DFT results

Formula & Symmetry & Functional & Result \\
\hline
Li$_{2}$Sr$_{3}$GeTe$_{2}$ & P$\bar{3}$m1, #164 & r2SCAN+rVV10 & unit cell volume (Z = 1) 235.5 Å³ \\
NbMo$_{3}$SSe$_{7}$ & P3m1, #156 & rVV10 & unit cell volume 256.0 Å³; number of atoms in the cell 12 \\
NiSnSe & P2$_{1}$3, #198 & PBE & unit cell volume 228.1 Å³; number of formula units Z 4 \\
Nb$_{2}$CrMn$_{3}$Ru$_{6}$ & C2/m, #12 & PBEsol & unit cell volume (Z = 2) 331.2 Å³ \\
B20 CoSi & P213 & LDA & unit cell volume (8 atoms) 82.77 Å³ \\
Zr$_{3}$PdZn$_{2}$ & P4mm, #99 & r2SCAN+D3(BJ)-ATM+SOC & unit cell volume 110.5 Å³; number of atoms in the cell 6 \\
MgAuPtAl & F$\bar{4}$3m, #216 & PET-OMat-S (machine-learned potential) & unit cell volume (Z = 4) 257.2 Å³; volume per atom 16.08 Å³ \\
Ca2CoGe3 & P6/mmm & PBE & unit cell volume (Z = 2) 329.6 Å³ \\